Calculated properties

crystal & space group & functional & calculated lowest direct bandgap [eV] \\
\hline
CaCO₃ (calcium carbonate) & R3m & HSE06 & 6.45 \\